Computed values

crystal; symmetry; system; expt.; method; result
As2Te3; Pnma; -; As2Te3 (amorphous): optical gap 0.83 eV (298 K, Tauc gap); r2SCAN+rVV10; calculated bandgap 0.3 eV
tetragonal Cu2MgO4; I41/a, no. 88; neutral point defect V_O, O-rich limit; -; r2SCAN meta-GGA; energy of formation 1.8 eV